HSE06 gives Ag3PTe2S2 (Pc) (remark: doubtful: the cell and its end members may not have kept one structure) a mixing energy relative to Ag3PS4 and Ag3PTe4 in the Pmn21 structure of 17.13 meV/atom.